Values from experiment

By experiment, one obtains for NH3 (solid, solid, extrapolated from 3-56 GPa data, 298 K) a bulk modulus of 7.56 GPa.
By experiment, one obtains for Be3Al2Si6O18 (P6/mcc, beryl, adiabatic, sample of density 2.724 g/cm3, Hill average from single-crystal elastic constants, 298 K) a bulk modulus of 176.57 GPa.
Measurements on Hf (hexagonal) yield a bulk modulus of 110 GPa.
Measurements on BaSO4 (barite, isotropic polycrystal average) yield a bulk modulus of 53 GPa.
Measurements on Ir (Fm-3m, fcc) yield a bulk modulus of 358 GPa.